First-principles data

At the LAK level, CrIr₃ in Pm-3m shows a cell volume V of 56.89 Å³, a number of atoms in the cell of 4 and a volume per atom of 14.22 Å³.
At the r²SCAN level, Pb₃Ti₂O₇ in I4/mmm shows a unit cell volume of 319.2 Å³ and a number of atoms in the cell of 24.
At the GGA-PBEsol level, SiC in P6₃/mmc shows a unit cell volume of 33.33 Å³ and a number of formula units Z of 2.
According to HSE, chalcopyrite AgGaSe₂ in I-42d has a unit-cell volume (Z = 4) of 402.1 Å³.
At the MACE-MPA-0 (machine-learned potential) level, Ti₃NiAl₆ in Amm2 shows a unit cell volume (20 atoms) of 305.6 Å³.
According to DFT-LDA, Rb₂KNb₃O₉ in P3m1 has a volume of the unit cell of 191.6 Å³, a number of formula units Z of 1 and a volume per atom of 12.77 Å³.
At the r²SCAN level, TiPdNiAu in I-4m2 shows a volume of the unit cell (8 atoms) of 114.9 Å³ and a volume per atom of 14.36 Å³.
According to r²SCAN, Sc₆As₅S in C2/m has a unit cell volume (24 atoms) of 481.4 Å³.
According to LAK, Sr2GaO4 in I4/mmm has a volume of the unit cell (14 atoms) of 195.5 Å³.
At the SevenNet-l3i5+D3(BJ) (machine-learned potential) level, 2H-CdI₂ shows a volume of the conventional unit cell (3 atoms) of 106.2 Å³.
At the GGA-PBEsol level, W₂TeO₉ in P-3m1 shows a unit cell volume of 164.2 Å³, a number of formula units Z of 1 and a volume per atom of 13.68 Å³.
According to MACE-MPA-0 (machine-learned potential), Sc₂InGaSe₆ in P-6m2 has a cell volume V of 261.7 Å³ and a number of formula units Z of 1.